Simulation summary

compound & symmetry & functional & calculated band gap [eV] \\
\hline
MgCd3Se2Te2 & Amm2 & HSE & 1.67 \\